Calculated properties

amorphous Zr57Ti22Y21 oxide by r2SCAN+rVV10 (remark: a learned potential made the glass) => mass per unit volume 5.125 g/cm³, elastic modulus (E) 129.156 GPa, average cation coordination number 6.357, average bond length 2.136 Å, formation energy E$_{f}$ -3.638 eV per atom
α-Eu$_{2}$GeS$_{4}$ by r²SCAN => B/G 1.72, v$_{l}$ 3.71 km/s, transverse sound velocity 2.12 km/s, average acoustic velocity 2.36 km/s, Debye temperature θ$_{D}$ 241 K, minimum lattice thermal conductivity 0.52 W/mK
SrCdTc2O8 [I-4] by r²SCAN => d$_{NN}$(Tc–O) 1.77 Å, d$_{NN}$(Cd–O) 2.42 Å, d$_{NN}$(Sr–O) 2.50 Å
Cs2Na4CuAgO4 [Cmmm] by rSCAN (remark: doubtful: it includes the strain energy of another functional's geometry) => enthalpy of formation -1.2 eV per atom